formula; space group; case; theory; remark; result
PdAsS; Pmn21; -; DFT (r2SCAN); -; heat of formation -0.38 eV/atom
TiMn₅O₁₂; C2/m; -; r2SCAN+U+rVV10 shifted to the HSE06 gap; -; "direct-transition absorption onset at α = 1 × 10⁴ cm⁻¹ 3.51 eV; calculated absorption onset relative to the band gap 0.29 eV; direct-transition absorption onset at α = 10 × 10⁴ cm⁻¹ 3.72 eV; coefficient of direct absorption for 589 nm light 0.00 per μm; ideal solar cell efficiency for a 0.5 μm thick absorber with direct absorption only 1.1 %"
SnCu₃F₈; C222; -; DFT (r2SCAN); -; "size of the spin moment per copper atom with spin-orbit interaction included 0.29 μ_B; total spin mag. moment incl. SO coupling 0.99 μB per formula unit"
AlCdSbTe; R3m; V_Te; r2SCAN+rVV10 with HSE06 band edges; further charges may be stable; "zero-phonon line energy E_ZPL for capture of a hole by the defect with charge -2 1.28 eV; lattice relaxation energy for hole capture by the -2 charge state 0.16 eV; average phonon energy for hole capture in charge state -2 19 meV; S (Huang–Rhys, lower bound) for h⁺ capture at q = -2 8.2; classical activation energy for non-radiative capture of a hole by the defect with charge -2 1.96 eV; PL band maximum ħω_max for radiative capture of a VBM hole in charge state -2 1.12 eV"
Zn₂₀Ru₂Y; Fd3̄m; (110) face, outermost layer YRuZn₅, subsurface 5 Zn; DFT (r2SCAN); -; E_vac − EF 3.65 eV
Nb₈Ga₇ScBa₁₆O₄₈; Fm3̄m; -; DFT (r2SCAN); -; "D_calc 6.66 g/cm^3; decomposition energy ΔEd (compound minus competing phases) 1 meV/atom; E_coh 6.06 eV/atom"
GaCr₃Nb₂; R3̄m; -; DFT (r2SCAN); metallic, and in good metals electrons carry most of the heat; "ratio of bulk modulus to shear modulus 2.30; longitudinal wave velocity 6.55 km s⁻¹; shear-wave speed cs 3.44 km s⁻¹; Debye-averaged speed of sound 3.85 km s⁻¹; T_Debye 475 K; minimum lattice thermal conductivity 1.3 W/m·K"
Sc₃Si₂; P4/mbm; -; DFT (r2SCAN); -; "interband part of Im ε(ω) at a photon energy of 3 eV 12; interband part of Im ε(ω) at a photon energy of 5 eV 9.8"
Al₁₅Mg₂Ca₂; R3̄m; -; DFT (r2SCAN); -; "L* value 92; CIELAB a* (+ red, − green) 0.00; CIELAB b* (+ yellow, − blue) -1; chroma C* 1"
CuAu I; -; -; AM05; -; "average DOS within approximately ±0.2 eV of the Fermi level 0.272 states/eV per atom; mean magnitude of the group velocity on the Fermi surface 9.719 10⁵ m/s"
aluminium arsenate; Cmmm; -; a fit to the RPA's screening (on r2SCAN's bands); -; screening parameter μ 1.51 Å⁻¹
AgAl₂O₇B₂; C2; -; r2SCAN shifted to the HSE06 gap; -; "calculated absorption onset relative to the band gap 0.13 eV; direct-transition absorption onset at α = 10 × 10⁴ cm⁻¹ 2.02 eV; coefficient of direct absorption for 589 nm light 25 per μm; ideal solar cell efficiency for a 0.5 μm thick absorber with direct absorption only 23.7 %"